Computed values

1. cubic NbRhSi (F-43m): DFT (LDA) mean electron mass 0.16 m_e
2. triclinic C22H24N2O6 (P-1): r²SCAN+rVV10 mean electron mass 5.70 m_e